First-principles data

At the PBEsol+DMFT level, tetragonal RuFeV2Ta4 (P4/mmm, no. 123) shows an electronic heat capacity coefficient γ of 13.632 mJ/(mol K²).
According to PBEsol+DMFT, CoNiCu2 (P-6m2) has an electronic heat capacity coefficient γ of 45.48 mJ/(mol K²).
At the PBEsol+DMFT level, orthorhombic CrTi3CN (Amm2, no. 38) (with the lattice vectors of Ti3MoCN) shows an electronic heat capacity coefficient γ of 17.496 mJ/(mol K²).
According to PBEsol+DMFT, the (1 1 0) surface of tetragonal Pt4RhV5 (P4/mmm, no. 123) (3.8 Å thick) has an electronic heat capacity coefficient γ of 51.72 mJ/(mol K²).
According to PBEsol+DMFT, hexagonal Al3In2NiY3 (P-62m, no. 189) has an electronic heat capacity coefficient γ of 7.047 mJ/(mol K²).
According to PBEsol+DMFT, orthorhombic Sn3GaCo4 (Pmmm, no. 47) has an electronic heat capacity coefficient γ of 43.784 mJ/(mol K²).
At the PBEsol+DMFT level, RuCoCuAl (P4mm) shows an electronic heat capacity coefficient γ of 19.692 mJ/(mol K²).
According to PBEsol+DMFT, tetragonal Al2Ni5La (I4/mmm, no. 139) has an electronic heat capacity coefficient γ of 9.712 mJ/(mol K²).